DFT results

Q: What does DFT (r2SCAN) give for La6 Sb1 Zn5 in Cmmm?
A: The L* value is 82, the CIELAB a* (+ red, − green) is -3, the b* is 10 and the C*ab is 11.

Q: What does DFT (r2SCAN) give for In1 Ni2 Pr1 in Pmma?
A: The L* value is 79, the CIELAB a* (+ red, − green) is -2, the b* is 0.00 and the C*ab is 2.

Q: What does DFT (r2SCAN) give for Nd1 Tl3 in Pm3̄m?
A: The L* value is 87, the CIELAB a* (+ red, − green) is -3, the b* is 8 and the C*ab is 8.

Q: What does DFT (r2SCAN) give for S3 Sc6 Se2 Si1 in C2/m?
A: The L* value is 61, the CIELAB a* (+ red, − green) is -4, the b* is -3 and the C*ab is 5.

Q: What does DFT (r2SCAN) give for SrZn5Ga7 in Imm2?
A: The L* value is 91, the CIELAB a* (+ red, − green) is 1, the b* is -1 and the C*ab is 1.

Q: What does DFT (r2SCAN) give for Ir3 Si4 Ti1 Y2 in P4̄m2?
A: The L* value is 75, the CIELAB a* (+ red, − green) is 8, the b* is 6 and the C*ab is 10.

Q: What does DFT (r2SCAN) give for Ca1 Ru1 Zn3 in Cmcm?
A: The L* value is 80, the CIELAB a* (+ red, − green) is 0.00, the b* is 0.00 and the C*ab is 1.

Task: estimate the DFT (r2SCAN) result for Mo1 Sn1 Ti2 in P4/mmm.
Answer: L* value 79, CIELAB a* (+ red, − green) 1, b* 4 and C*ab 4

Q: What does DFT (r2SCAN) give for Au1 Ca2 Ir1 in P4/mmm?
A: The L* value is 83, the CIELAB a* (+ red, − green) is 3, the b* is 6 and the C*ab is 7.

Task: estimate the DFT (r2SCAN) result for Ge1 Hf1 Ru4 Zn2 in P4/mmm.
Answer: L* value 71, CIELAB a* (+ red, − green) 3, b* -4 and C*ab 5

Task: estimate the DFT (r2SCAN) result for Ga1 Pt6 Sn1 in I4̄2m.
Answer: L* value 84, CIELAB a* (+ red, − green) -2, b* 1 and C*ab 3

Task: estimate the DFT (r2SCAN) result for Rh3 Sn2 Sr1 in P6/mmm.
Answer: L* value 81, CIELAB a* (+ red, − green) 0.00, b* 14 and C*ab 14